## K9Pb (P-1)
r2SCAN meta-GGA results
formation energy per atom: -0.1 eV atom⁻¹

## FeGe₄P₄ (P1)
r2SCAN meta-GGA results
formation energy per atom: -0.1 eV atom⁻¹

## yttrium titanium tungsten oxide Y₂Ti₃WO₁₂ (P2₁/c)
r2SCAN meta-GGA results
formation energy per atom: -3.3 eV atom⁻¹

## YNbO4 (P21)
vdW-DF-C09 results
remark: doubtful: it includes the strain energy of another functional's geometry
formation energy per atom: -3.4 eV atom⁻¹

## BaSr3Sn4O12 (P-42m)
MACE-MPA-0 (machine-learned potential) results
formation energy per atom: -2.4 eV atom⁻¹

## Be₇Se₂Br₁₀ (C222)
DFT (PBE) results
formation energy per atom: -0.9 eV atom⁻¹

## TaMoW₂ intermetallic (P4/mmm)
DFT (PBEsol) results
formation energy per atom: -0.1 eV atom⁻¹

## lithium chloride LiCl (P4₂/mnm)
r2SCAN meta-GGA results
formation energy per atom: -2.1 eV atom⁻¹
experiment: LiCl (Fm-3m): formation enthalpy -97.7 kcal/mol (single crystal, 298 K)

## scandium yttrium aluminum nitride ScYAlN₃ (P3m1)
r2SCAN meta-GGA results
formation energy per atom: -1.7 eV atom⁻¹

## ZrSiO4 (I41/amd)
r²SCAN+D4 results
formation energy per atom: -3.5 eV atom⁻¹
experiment: formation enthalpy -2031.2 kJ/mol (α, 298 K)

## cadmium chloride CdCl₂, two-dimensional crystal
PET-OMAD-S+D3(BJ) (machine-learned potential) results
formation energy per atom: -1.1 eV atom⁻¹

## Hf5Sn2S12 (P-3m1), no spin
DFT (PBE) results
formation energy per atom: -1.3 eV atom⁻¹

## ZrBeO₂S (C222₁)
DFT (PBE) results
formation energy per atom: -2.4 eV atom⁻¹

## Ti3NbC4 (P-43m)
DFT-LDA results
formation energy per atom: -0.1 eV atom⁻¹

## TaWNi intermetallic (P4/nmm)
DFT (PBE) results
formation energy per atom: -0.2 eV atom⁻¹

## cesium strontium phosphide CsSrP (P4/nmm)
r2SCAN meta-GGA results
formation energy per atom: -0.9 eV atom⁻¹